Cs2BaCd2O4 (space group C2/m, monoclinic) by DFT-r2SCAN → 5p-projected electron count per Cs site in the occupied bands 5.9, occupied Cs 5p band centre relative to the VBM -7.93 eV, 5p-projected electron count per Ba site in the occupied bands 5.9, occupied Ba 5p band centre relative to the VBM -10.69 eV, 4d-projected electron count per Cd site in the occupied bands 9.9, occupied Cd 4d band centre relative to the VBM -6.92 eV
LaGdGa2Al6 (space group Amm2, orthorhombic) by PBEsol+U → calculated band gap 0.00 eV
rock-salt MgS (space group Fm-3m) by DFT-r2SCAN → high-frequency edge of the phonon DOS 407 cm⁻¹, highest Γ-point LO phonon wavenumber 407 cm⁻¹, average phonon frequency ⟨ω⟩ 228 cm⁻¹, θD (from mean phonon frequency) 437 K, width of the widest forbidden frequency range between phonon bands 0 cm⁻¹, zero-point vibrational energy (ZPVE) 42.4 meV per atom; vs expt.: zone-centre LO phonon 430 cm⁻¹ (NaCl type)
huntite (CaMg3(CO3)4) by DFT-r2SCAN → net magnetic moment μ 0.00 Bohr magnetons per atom
NiPtAl (space group I4mm, tetragonal) by DFT-r2SCAN → formation energy from the elements -0.65 eV atom⁻¹
B2NP (space group Pmn2_1, orthorhombic), sheared by +1.8% between the [100] and [010] axes by DFT-r2SCAN → calculated direct band gap 0.987 eV
W3Se4S2 (space group P-6m2) by r2SCAN+rVV10 → calculated derivative of the smallest direct gap with respect to ln V -1.36 eV, K 35.9 GPa
ordered TiTa0.5Nb0.5C2 (space group P2/m, monoclinic) by DFT-r2SCAN → main component Vzz of the EFG tensor at Ta -2.44 ×10²¹ V/m², η of the EFG at Ta 0.14, Ta NQCC (absolute value) 187 MHz, highest-frequency Ta NQR line 40.0 MHz, main component Vzz of the EFG tensor at Nb -0.97 ×10²¹ V/m², η of the EFG at Nb 0.17
BaAuAs2 (space group Cmcm, orthorhombic) by r2SCAN+rVV10 → Drude plasma frequency 4.71 eV, root-mean-square Fermi velocity 7.46 ×10⁵ m/s, ρλ 17.8 ×10⁻¹⁶ Ω m², ħω_p,min 1.72 eV, plasma frequency along the direction where it is highest 6.34 eV, ρλ product along the best axis 10.4 ×10⁻¹⁶ Ω m²
LaSF (space group P-6m2, hexagonal) by DFT-r2SCAN → electron effective mass m* 0.47 m_0
Mn5SnO12 (space group C2/m, monoclinic), 300 K by r2SCAN+U+rVV10 → median free path of the heat carriers 51 nm, median group velocity vg of the heat carriers 4.8 km/s, thermal-conductivity-weighted median phonon lifetime 9.5 ps
CuFeO (space group P4/nmm, tetragonal) by DFT-r2SCAN → mean atomic volume 10.3 Å^3/atom